Calculations on tetragonal FH$_5$Rb$_2$Si (space group I4mm) with r2SCAN yield a volume of the conventional unit cell of 273.7 Å³ and a number of formula units Z of 2.
With r2SCAN, we obtain for matlockite (PbFCl) (space group P4/nmm) a volume of the conventional unit cell (Z = 2) of 122.3 Å³.
With PBEsol, we obtain for monoclinic Nb$_2$NiSi$_4$Ti (space group Pm) a volume of the conventional unit cell (8 atoms) of 115.0 Å³ and a volume per atom of 14.37 Å³.
With LDA, we obtain for MgCu6Zn (space group P4/mmm) a volume of the conventional unit cell of 93.51 Å³ and a number of formula units Z of 1.
With r2SCAN-L, we obtain for Ta2ZrSi3C6 (space group P3m1) a volume of the conventional unit cell of 151.6 Å³ and a number of atoms in the cell of 12.
With r2SCAN, we obtain for tetragonal Ir$_9$Mn$_2$Ru (space group P4/mmm) a volume of the conventional unit cell (12 atoms) of 167.6 Å³.
With r2SCAN, we obtain for orthorhombic CsF$_5$Hf (space group Pnma) a volume of the conventional unit cell of 543.2 Å³, a number of atoms in the cell of 28 and a volume per atom of 19.40 Å³.
Calculations on monoclinic NiPr$_3$Te (space group P2$_1$/m) with r2SCAN+rVV10 yield a volume of the conventional unit cell of 290.4 Å³ and a number of atoms in the cell of 10.
With r2SCAN, we obtain for hexagonal ordered Zr$_{0.5}$Ti$_{0.5}$Al$_3$ (space group P-6m2) a volume of the conventional unit cell (8 atoms) of 131.4 Å³ and a volume per atom of 16.43 Å³.
Calculations on orthorhombic GeIr (space group Pnma) with MACE-MPA-0 (machine-learned potential) yield a volume of the conventional unit cell of 127.5 Å³ and a number of atoms in the cell of 8.
With PBEsol, we obtain for rutile germanium dioxide (space group P4$_2$/mnm) a volume of the conventional unit cell of 56.64 Å³ and a number of atoms in the cell of 6.
With r2SCAN, we obtain for orthorhombic Al$_2$O$_4$Sn (space group Cmcm) a volume of the conventional unit cell of 295.4 Å³ and a number of formula units Z of 4.
Calculations on tetragonal KNb$_2$O$_6$Sc (space group I-42m) with PBEsol yield a volume of the conventional unit cell (Z = 2) of 239.0 Å³ and a volume per atom of 11.95 Å³.
With PBEsol, we obtain for tetragonal BeCl$_4$Cu$_2$ (space group I-42m) a volume of the conventional unit cell (14 atoms) of 271.5 Å³ and a volume per atom of 19.39 Å³.
With BLYP, we obtain for tetragonal CoNi$_2$Ta (space group P4/mmm) a volume of the conventional unit cell (4 atoms) of 50.63 Å³.
With rev-vdW-DF2, we obtain for tetragonal GeMo$_2$Nb$_2$Si$_7$ (space group P4mm) a volume of the conventional unit cell of 173.7 Å³ and a number of atoms in the cell of 12.
Calculations on trigonal IrRh$_2$ (space group P-3m1) with LDA yield a volume of the conventional unit cell (Z = 1) of 40.51 Å³.
With PET-OMAD-S (machine-learned potential), we obtain for rhombohedral PbSSnTe (space group R3m) a volume of the conventional unit cell (hexagonal axes, Z = 3) of 339.6 Å³ and a volume per atom of 28.30 Å³.
Calculations on cubic Cs$_4$S$_4$Sn (space group P-43m) with PBEsol yield a volume of the conventional unit cell (9 atoms) of 332.1 Å³.
With PBE, we obtain for rhombohedral F$_3$N$_3$Ni$_2$Ti$_2$ (space group R3) a volume of the conventional unit cell (hexagonal axes) of 344.5 Å³, a number of formula units Z of 3 and a volume per atom of 11.48 Å³.
With PBEsol, we obtain for perovskite-type rubidium tantalate a volume of the conventional unit cell (5 atoms) of 65.18 Å³.
Calculations on rhombohedral LiSbTe$_2$ (space group R-3m) with LDA yield a volume of the conventional unit cell (hexagonal axes, Z = 3) of 318.1 Å³.
Calculations on hexagonal IrLaSi (space group P6$_3$/mmc) with r2SCAN yield a volume of the conventional unit cell (Z = 2) of 131.3 Å³ and a volume per atom of 21.88 Å³.
With PBEsol, we obtain for hexagonal palladium(II) selenide (space group P6$_3$/mmc) a volume of the conventional unit cell of 71.35 Å³, a number of formula units Z of 2 and a volume per atom of 17.84 Å³.
With r2SCAN+rVV10, we obtain for LiSr4BiTe3 (space group P63/mmc) a volume of the conventional unit cell (18 atoms) of 622.3 Å³.
With PET-OMat-S (machine-learned potential), we obtain for orthorhombic B$_4$UW (space group Cmmm) a volume of the conventional unit cell (Z = 4) of 251.4 Å³.
With r2SCAN+SOC, we obtain for Ag2CuSbTe4 (space group I-42m) a volume of the conventional unit cell (16 atoms) of 502.5 Å³.
With PBEsol, we obtain for orthorhombic Al$_2$As$_2$BSb (space group Imm2) a volume of the conventional unit cell of 255.5 Å³ and a number of formula units Z of 2.
Calculations on inverse spinel magnesium orthotitanate (space group Imma) with r2SCAN yield a volume of the conventional unit cell (28 atoms) of 299.6 Å³.
With r2SCAN, we obtain for monoclinic Mo$_5$Sn (space group P2/m) a volume of the conventional unit cell (6 atoms) of 97.88 Å³ and a volume per atom of 16.31 Å³.
Calculations on orthorhombic O$_4$Pb$_3$Sr (space group Cmmm) with LDA yield a volume of the conventional unit cell of 266.5 Å³ and a number of formula units Z of 2.
With LDA, we obtain for rhombohedral CSiTaV (space group R3m) a volume of the conventional unit cell (hexagonal axes, Z = 3) of 149.2 Å³.